First-principles data

## amorphous arsenic-tellurium-selenium (42 at.% As, 39 at.% Te and 19 at.% Se)
r2SCAN with HSE06's shift results
remark: a learned potential made the glass
refractive index at 1550 nm: 4.073